Calculated properties

orthorhombic scandium tungstate, Zr substituting for Sc by r²SCAN with HSE06 band edges (remark: further charges may be stable) -> zero phonon line (hole capture at charge 0) 4.91 eV, relaxation energy (hole capture at charge 0) 0.39 eV, mean phonon energy (hole capture at charge 0) 97 meV, lower bound on the Huang Rhys factor (hole capture at charge 0) 4.0, classical barrier to nonradiative capture (hole capture at charge 0) 13.18 eV, emission peak if radiative (hole capture at charge 0) 4.52 eV
tetragonal tungsten oxytetrabromide [I4], vacancy on the O sublattice by r²SCAN+rVV10 with HSE06 band edges (remark: further charges may be stable) -> zero phonon line (hole capture at charge +1) 1.23 eV, relaxation energy (hole capture at charge +1) 0.15 eV, emission peak if radiative (hole capture at charge +1) 1.08 eV, emission width at 300 K (hole capture at charge +1) 0.21 eV
tetragonal K<sub>5</sub>AgO<sub>2</sub>S [P4/mmm], F substituting for O by r²SCAN+rVV10 with HSE06 band edges -> zero phonon line (hole capture at charge 0) 2.06 eV, relaxation energy (hole capture at charge 0) 0.58 eV, mean phonon energy (hole capture at charge 0) 45 meV, lower bound on the Huang Rhys factor (hole capture at charge 0) 12.8, classical barrier to nonradiative capture (hole capture at charge 0) 0.95 eV, emission peak if radiative (hole capture at charge 0) 1.48 eV
diamond (carbon), Zn interstitial defect by r²SCAN with HSE06 band edges -> zero phonon line (hole capture at charge 0) 3.04 eV, mean phonon energy (hole capture at charge 0) 85 meV